Crystal, Space group, Case, Method, Remark, Result
In-Ga compound InGa, P4/mmm, (211) face, PBEsol, -, work function 4.1 eV
Ir3Ge7-type molybdenum antimonide, -, -, PBE0, -, net magnetization 0.0 μ_B/atom
cubic perovskite BaFeO3, -, "point defect Cu(Fe), 1 in 7", r2SCAN, doubtful: two programs disagree under PBEsol, ΔV/V (per-atom volumes) 1.580 %
Ba2CrNbO6, R-3m, -, r2SCAN, -, bulk elastic modulus 131 GPa
RbLi2SbS4, I-42m, -, r²SCAN+rVV10 shifted to the HSE06 gap, -, no(589 nm) 2.20; index of refraction for c-polarized light (589 nm) 2.16
NiAlCrO4 (nickel aluminum chromium oxide), P4_1, at 300 K, r²SCAN+U, -, lattice thermal conductivity along the a axis within a single 100 nm grain 6.3 W/m-K; b-axis lattice thermal conductivity of a single 100 nm grain 6.3 W/m-K; lattice thermal conductivity κL of an individual 100 nm crystallite along the c axis 6.8 W/m-K
a-IZO (In:Zn = 95:5), -, -, r²SCAN+rVV10, a learned potential made the glass; this method failed its lab check; its conductivities tend to be low, "thermal conductivity (Allen-Feldman, 300 K) 0.798 W/m-K; thermal diffusivity coefficient at 300 K 0.323 mm²/s"
C17H10N5O8Se4, P-1, on the lattice of C17H10N5O8S4, rVV10, -, reciprocal of the direction-averaged inverse hole effective mass 1.959 m_0